According to DFT (r2SCAN), Al4Zr5 (space group P6_3/mcm) has an ε″ (interband, 0.5 eV) of 73, an ε″ (interband, 0.75 eV) of 41, an ε″ (interband, 1 eV) of 29, an ε″ (interband, 1.25 eV) of 28, an ε″ (interband, 1.5 eV) of 24 and an ε″ (interband, 2 eV) of 19. According to DFT (r2SCAN), Rb2Cu(H2P2O7)2·2H2O (space group P-1) has a local magnetic moment on Cu of 0.76 μ_B.